Simulation summary

VZn$_{3}$ (P4/mmm, #123) by DFT-r2SCAN -> bulk modulus B 105 GPa
CsPuSnI$_{6}$ (P312, #149) by r2SCAN+U -> formation energy -1.24 eV per atom
hcp Ar by PET-OMat-S+D3(BJ) (machine-learned potential) (remark: without LO-TO splitting) -> maximum zone-center phonon frequency (no LO-TO splitting) 64 1/cm
La2Ti2O7 (C2/m), electrons by r2SCAN + SOC -> Seebeck coefficient at room temperature and a carrier concentration of 1e+18 cm⁻³ -739 uV/K, Seebeck coefficient at room temperature and a carrier concentration of 1e+19 cm⁻³ -540 uV/K, Seebeck coefficient at room temperature and a carrier concentration of 1e+20 cm⁻³ -343 uV/K, Seebeck coefficient at room temperature and a carrier concentration of 1e+21 cm⁻³ -155 uV/K
TiNb$_{2}$C(001) surface (C2/m, #12) by RPBE (remark: on the Ti side of (001), nearest to Ti) -> ΔE‡(N$_{2}$* dissociation, RPBE) 0.57 eV, transition-state energy E$_{TS}$ for dissociative adsorption of N$_{2}$ with the RPBE functional -2.89 eV, dissociative chemisorption energy of N$_{2}$ with fragments on neighbouring sites at the RPBE level -4.86 eV
Ti5Nb3 (Pmm2) by DFT-r2SCAN -> net spin moment 0.00 Bohr magnetons per atom
Ca$_{2}$LaNi$_{4}$Ga$_{2}$ (C2/m, #12) by DFT-r2SCAN (remark: metallic, and in good metals electrons carry most of the heat) -> ratio of bulk modulus to shear modulus 2.62, P-wave velocity V$_{P}$ 4.39 km/s, transverse sound velocity 2.21 km/s, Debye-averaged speed of sound 2.47 km/s, Debye temperature 278 K, κ$_{L}$,min 0.70 W/(m K)
ordered Mg$_{0.5}$Cd$_{0.5}$S (I4$_{1}$/amd, #141) by DFT-r2SCAN -> mean Mg on-site force constant 63 N/m, mean Cd on-site force constant 76 N/m, mean S on-site force constant 91 N/m
Ti$_{6}$TaIr$_{5}$ (Immm, #71), Mössbauer signal from 193Ir nuclei by DFT-r2SCAN -> average isomer shift relative to Ir metal 1.39 mm/s
YZr$_{3}$N$_{4}$ (Pm$\bar{3}$m, #221) by DFT-r2SCAN -> modulus of rigidity 161 GPa, Young's modulus 395 GPa
BaPbSn (Pnma, #62) by r2SCAN+rVV10 -> modulus of rigidity 15 GPa, Young's modulus 38 GPa
Pd7Zn3 (C2/m) by DFT-r2SCAN -> palladium 4d density of states at the Fermi energy per eV per palladium atom 0.41, zinc 3d density of states at the Fermi energy per eV per zinc atom 0.007
WOBr4 (I4) by DFT (LDA) -> calculated energy gap 1.01 eV
Y$_{5}$GaSe$_{5}$ (C2/m, #12) by r2SCAN+rVV10 -> 44 component of the elastic stiffness tensor in Voigt notation 29.1 GPa, 55 component of the elastic stiffness tensor in Voigt notation 48.7 GPa, 66 component of the elastic stiffness tensor in Voigt notation 31.1 GPa, 15 component of the elastic stiffness tensor in Voigt notation -14.2 GPa, 25 component of the elastic stiffness tensor in Voigt notation 0.1 GPa, 35 component of the elastic stiffness tensor in Voigt notation 15.0 GPa
Sc2ZrCu3 (P4/mmm) by DFT-r2SCAN -> ħω_p 3.93 eV, square root of the mean-square Fermi velocity 4.00 ×10⁵ m/s, figure of merit ρ$_{0λ}$ 13.6 ×10⁻¹⁶ Ω m², lowest plasma frequency ω$_{p}$ 2.86 eV, ω$_{p}$,max 4.37 eV, best-axis ρλ 11.2 ×10⁻¹⁶ Ω m²
Ga$_{2}$TeSe$_{2}$ (P1, #1), +2.4% biaxial strain in the (001) plane by DFT-PBEsol -> orientationally averaged effective hole mass (harmonic average) 0.283 mₑ, strain energy 5.807 meV/atom, mean biaxial stress (tension positive) 1.478 GPa